Computed values

Calculations on LuAc2CoO6 (R-3) with r2SCAN+U yield a unit-cell volume (hexagonal axes, 30 atoms) of 395.7 Å³.
With r2SCAN+rVV10, we obtain for cubic Cu4 In1 Zr1 (F4̄3m) a unit-cell volume (Z = 4) of 344.9 Å³.
Calculations on hexagonal C2 Cu1 S1 Sc4 (P6̄m2) with PBEsol yield a unit-cell volume (Z = 1) of 121.3 Å³.
Calculations on trigonal C3 Si5 (P3m1) with GFN1-xTB (tight binding) (remark: doubtful: it relaxed to a cell whose proportions differ from the given one's by over 8%) yield a unit-cell volume of 107.6 Å³, a number of atoms in the cell of 8 and a volume per atom of 13.45 Å³.